First-principles data

| Crystal | Symmetry | Functional | Result |
|---|---|---|---|
| TiPtSi2 | Pmmm | r2SCAN | unit cell volume (Z = 1) 56.56 Å³ |
| trigonal InGeP | P3m1 | PBEsol | conventional cell volume 61.38 Å³; number of formula units Z 1; volume per atom 20.46 Å³ |
| CaAu2Sn | Fm-3m | r2SCAN | volume of the conventional unit cell (Z = 4) 345.4 Å³ |
| Ti4Al3 | I4/mmm | PET-OMat-S (machine-learned potential) | volume of the unit cell 233.5 Å³; number of formula units Z 2 |